First-principles data

r²SCAN gives the (10-1) surface of Ni8AlGe3 (Pm) (no spin) a surface energy of 1.8 J/m².

r²SCAN+rVV10 predicts that the (100) facet of Ru₂OBr₂Cl₄ (C2/m, no. 12) has a surface energy of 0.1 J/m².

HISS+SOC gives the (100) surface of LaIr2SnSb (P4/nmm) (4.4 Å film) (remark: doubtful: it includes the strain energy of another functional's geometry) a surface energy of 1.0 J/m².

r²SCAN predicts that the (001) surface of MgPt5P (P4/mmm) has a surface energy of 1.4 J/m².

PET-OMat-S (machine-learned potential) predicts that the (10-10) facet of intermetallic Mg₂Rh (P-62m, no. 189) (19.4-Å-thick slab) has a surface energy of 1.1 J/m².

GGA-PBEsol predicts that the (111) facet of Ti₂Co₆B (titanium cobalt boride) (Fm-3m, no. 225) (16.7-Å-thick slab) has a surface energy of 3.0 J/m².

r²SCAN+U predicts that the (10-10) surface of BaAg2MnV2O8 (P-3) (ending in AgO (out of AgVO2) over VO (out of AgVO2) and O) has a surface energy of 0.8 J/m².

r²SCAN gives the (001) surface of ScZrSb (P4/nmm) a surface energy of 0.9 J/m².

r²SCAN+rVV10 predicts that the (11-26) surface of Pb2SeS (R-3m) has a surface energy of 0.5 J/m².

GGA-PBEsol predicts that the (010) facet of Ti₂Se₃ (titanium selenide) (P2₁/m, no. 11) (3.5-Å-thick slab) has a surface energy of 0.6 J/m².

r²SCAN gives the (10-14) surface of ScAl2CON (R-3m) a surface energy of 1.8 J/m².

r²SCAN predicts that the (011) facet of CrB-type HfAl (Cmcm, no. 63) has a surface energy of 2.0 J/m².